Calculated properties

formula	space group	case	theory	result
MnV2O6	C2/c	(100) surface, ending in O over O, V and O, from the bulk band edges	DFT-HSE06	valence band maximum below the vacuum level 8.57 eV
ZnInGaSe3Te	P1, No. 1	-2.4% uniaxial deformation along [100]	PET-OMAD-S (machine-learned potential)	cell volume per atom 26.6 A^3/atom